Computed values

crystal & symmetry & method & Fermi-surface rms of the electron group velocity [×10⁶ m/s] & logarithmic moment ω_ln of the Eliashberg function [meV] & root-mean-square phonon energy ħω_2 weighted by electron–phonon coupling [meV] & EPC constant λ × second moment of the phonon energy ⟨ω²⟩ [meV²] & phonon energy at 50% of the integrated e-ph coupling strength λ [meV] & maximum phonon energy [meV] \\
\hline
TbNiGe2 & Cmcm & r2SCAN & 0.60 & 14 & 17 & 130 & 13 & 36 \\
CuInSn & F-43m & r2SCAN & 1.18 & 11 & 13 & 67 & 12 & 21 \\
antiperovskite La3AlN & Pm-3m & r2SCAN & 0.49 & 13 & 19 & 130 & 12 & 46 \\
L12 YIn3 & - & r2SCAN & 0.88 & 11 & 13 & 89 & 12 & 21 \\